Task: estimate the DFT (r2SCAN) result for VNbFe4 in F-43m (remark: doubtful: two programs disagree under PBEsol).
Answer: net moment 9.77 μB/formula unit

Q: What does DFT (r2SCAN) give for Cu2ZnSiTe2S2 in C2, No. 5?
A: The net moment is 0.00 μB/formula unit.

Q: What does r²SCAN+rVV10 give for Ti3S4F in P21/c, No. 14?
A: The net moment is 0.00 μB/formula unit.

Q: What does DFT (r2SCAN) give for Rh2Pd5Au6Hg2Cd12 in Cmmm, No. 65?
A: The net moment is 0.00 μB/formula unit.